{"compound": "defect chalcopyrite ZnGa2Se4", "space_group": "I-4", "method": "r²SCAN", "unit cell volume [Å³]": 338.9, "number of atoms in the cell": 14}
{"compound": "MgZn2SSe2", "space_group": "Cmc21", "method": "r²SCAN", "cell volume V [Å³]": 546.4, "number of atoms in the cell": 24}